crystal & symmetry & system & theory & result \\
\hline
tetragonal La$_{2}$SrSb$_{2}$ & P4/mbm & 121Sb Mössbauer spectrum & r2SCAN+rVV10 & chemical isomer shift of antimony with respect to InSb 1.29 mm/s \\
monoclinic Y$_{5}$SbSe$_{5}$ & C2/m & 121Sb Mössbauer spectrum & r2SCAN+rVV10 & chemical isomer shift of antimony with respect to InSb 1.68 mm/s; quadrupolar coupling constant at the Sb nucleus -0.41 mm/s; electric field gradient V$_{zz}$ at Sb 0.93 ×10²¹ V/m²; asymmetry parameter η of the Sb EFG tensor 0.83 \\